{"compound": "TaNbC2", "space_group": "P31m", "system": "neutral Nb interstitial, 36-atom cell, from the pure elements", "method": "HSE06", "remark": "doubtful: it includes the strain energy of another functional's geometry", "defect formation energy [eV]": 0.79}